DFT results

crystal & space group & theory & remark & result \\
\hline
cubic ordered Rb$_{0.75}$K$_{0.25}$F & Pm$\bar{3}$m & rSCAN & doubtful & hole mass (harmonic mean over directions) 2.607 m_e \\
monoclinic NaCrTeS$_4$ & P2/m & DFT-PBE & - & hole mass (harmonic mean over directions) 1.455 m_e; largest spin moment on one atom 2.695 μB \\